DFT results

## Zr3Te3SSe2 (Cm)
rVV10 results
unit-cell volume (Z = 2): 517.6 Å³
volume per atom: 28.76 Å³

## Li2CuVS4 (No. 111)
r2SCAN results
unit-cell volume: 188.4 Å³
number of atoms in the cell: 8

## Rb4La3AcTe8 (No. 166)
r2SCAN+rVV10 results
unit-cell volume (hexagonal axes): 1972 Å³
number of atoms in the cell: 48
volume per atom: 41.08 Å³

## ZnHfN2 (No. 122)
PBEsol results
unit-cell volume (Z = 4): 212.2 Å³
volume per atom: 13.26 Å³

## YbAu2 (No. 139)
PBEsol results
unit-cell volume: 120.5 Å³
number of formula units Z: 2

## Zr4RuOs3Fe4Sn4 (P-43m)
PBEsol results
unit-cell volume (Z = 1): 251.1 Å³
volume per atom: 15.69 Å³

## SrTiO3 (No. 99)
PET-OMAD-S (machine-learned potential) results
unit-cell volume (Z = 1): 58.92 Å³

## CeAu2Si2 (No. 139)
OFR2 results
unit-cell volume (10 atoms): 187.1 Å³

## TiVC2 (R-3m)
r2SCAN results
unit-cell volume (hexagonal axes, 12 atoms): 113.6 Å³

## Ta2MoFe (No. 225)
PBEsol results
unit-cell volume: 241.3 Å³
number of atoms in the cell: 16

## CuCd2GaS4 (No. 8)
PBEsol results
unit-cell volume: 341.3 Å³
number of formula units Z: 2

## Al7Sn2GeSiSb7 (No. 156)
r2SCAN+rVV10 results
unit-cell volume (18 atoms): 520.4 Å³

## TiNbN2 (No. 123)
SCAN results
unit-cell volume (Z = 1): 40.55 Å³

## Rb2LuAgI6 (Fm-3m)
PBEsol results
unit-cell volume: 1620 Å³
number of atoms in the cell: 40
volume per atom: 40.50 Å³

## Li4Mn11O24 (No. 12)
r2SCAN+U results
unit-cell volume: 817.4 Å³
number of atoms in the cell: 78

## VOF (No. 43)
r2SCAN+U results
unit-cell volume (Z = 16): 483.4 Å³

## TaMo5 (No. 123)
EAM (force field) results
unit-cell volume: 95.68 Å³
number of atoms in the cell: 6

## LaTeF (No. 187)
PET-OMAD-S (machine-learned potential) results
unit-cell volume: 70.65 Å³
number of formula units Z: 1

## Y2Mn3RuSi4 (P-4m2)
PET-OMat-S (machine-learned potential) results
unit-cell volume: 160.0 Å³
number of atoms in the cell: 10

## CsNaWOF6 (No. 36)
r2SCAN results
unit-cell volume (Z = 4): 644.4 Å³

## Al4P3Sb (No. 156)
HSE06 results
unit-cell volume: 179.7 Å³
number of formula units Z: 1
volume per atom: 22.46 Å³

## MgMnNi2 (Fm-3m)
PBE results
unit-cell volume: 208.2 Å³
number of atoms in the cell: 16

## Hg3Cd8RuTe12 (No. 1)
r2SCAN+rVV10 results
unit-cell volume: 813.8 Å³
number of formula units Z: 1

## A15 Zr3Au
PBE results
unit-cell volume: 168.4 Å³
number of formula units Z: 2

## trigonal SbI3
RPBE results
remark: it relaxed far from the starting structure
unit-cell volume (hexagonal axes, 24 atoms): 1854 Å³

## Ag4ZnGa (Pmm2)
r2SCAN results
unit-cell volume: 99.72 Å³
number of atoms in the cell: 6
volume per atom: 16.62 Å³

## Hf6Ge (No. 140)
r2SCAN results
unit-cell volume (Z = 4): 599.8 Å³

## Sc2ZrPtO (P4/mmm)
r2SCAN results
unit-cell volume: 81.50 Å³
number of atoms in the cell: 5

## andradite (Ca3Fe2Si3O12)
LDA results
unit-cell volume: 1686 Å³
number of formula units Z: 8
volume per atom: 10.54 Å³

## LiAg2Sb (P63/mmc)
r2SCAN results
unit-cell volume: 158.2 Å³
number of formula units Z: 2

## Cs3PdH5 (No. 127)
r2SCAN results
unit-cell volume: 414.0 Å³
number of formula units Z: 2

## AgInGeSe4 (No. 82)
r2SCAN+rVV10 results
unit-cell volume: 364.1 Å³
number of formula units Z: 2
volume per atom: 26.01 Å³